{"formula": "Sn2I3Br", "sg": "R-3m", "xc": "r2SCAN+rVV10", "unit cell volume (hexagonal axes) [Å³]": 1422, "number of formula units Z": 6, "volume per atom [Å³]": 39.49}